Computed values

Crystal, Symmetry, Functional, Calculated band gap in the cell [eV]
Ag2Ga2SeS3, C2, "HSE06, with r2SCAN's spin-orbit correction", 2.00